Simulation summary

At the r2SCAN+U and HSE06 level, MnGa2TeO8 [Cmmm] shows a static dielectric constant of 15. At the r2SCAN+U and PBEsol+U level, Sn3FeCu2S8 [R-3m] shows a static dielectric constant of 17. According to r2SCAN+U and HSE06, GaCoCuO4 [Imma] has a static dielectric constant of 12. According to r2SCAN and HSE06, Cu2Ge3O8 [C2/m] has a static dielectric constant of 11. According to DFT-r2SCAN, SmNaS2 [R-3m] has a static dielectric constant of 14. At the DFT-PBEsol level, Li2SrCaAs2 [P-3m1] (remark: doubtful) shows a static dielectric constant of 28. At the r2SCAN and r2SCAN+rVV10 level, Ba3SiS5 [I4/mcm] shows a static dielectric constant of 14. According to DFT-r2SCAN, CsNa2Cl3·2H2O [C2/c] has a static dielectric constant of 6. At the SOGGA11 level, AlInN2 [P-4m2] (+3% uniaxial strain along [100]) (remark: doubtful) shows a static dielectric constant of 11. At the DFT-r2SCAN level, SrZrSO6 [P312] (+2.4% shear strain between [11-20] and [0001]) shows a static dielectric constant of 17. According to DFT-PBEsol, LiScS2 [P3m1] has a static dielectric constant of 14. According to r2SCAN and r2SCAN+rVV10, C4H5LiO2 [C2/c] has a static dielectric constant of 4. At the r2SCAN+U and HSE06 level, CoCuAs2O7 [P1] shows a static dielectric constant of 11. As measured, Ga2ZnO4 (spinel, Fd-3m) has a static permittivity of 9.8 (at 9 GHz, depends on ceramic density). According to DFT-r2SCAN, Ga2ZnO4 [Imma] has a static dielectric constant of 11. At the r2SCAN+U and HSE06 level, FeLiRb2F6 [Fm-3m] shows a static dielectric constant of 10. At the r2SCAN+D3(BJ)-ATM level, BaCu2TiO3Se [P1] shows a static dielectric constant of 11. According to DFT-PBEsol, CoCaLiH6 [F-43m] ((110)-plane biaxial strain: +2%, cell clamped out of plane) has a static dielectric constant of 12. According to r2SCAN and r2SCAN+rVV10, ZnBa2SbP [P21/m] has a static dielectric constant of 18. At the DFT-r2SCAN level, TlC3H2Se [P-1] shows a static dielectric constant of 16. According to r2SCAN and r2SCAN+rVV10, As2P [C2/m] has a static dielectric constant of 10. As measured, unstrained ZnSe (zincblende, F-43m) has a static permittivity of 9.2. At the DFT-r2SCAN level, ZnSe [P3m1] (+3% biaxial strain in the (0001) plane) shows a static dielectric constant of 10. At the DFT-PBEsol level, Zn3BeSe4 [Pm] ((010)-plane biaxial strain: +2.4%, cell clamped out of plane) shows a static dielectric constant of 10. At the DFT-r2SCAN level, ZnCdMg2O4 [Cm] (-0.5% equibiaxial strain in (001)) shows a static dielectric constant of 8. According to DFT-r2SCAN, Pt3MgO6 [Cmmm] has a static dielectric constant of 14.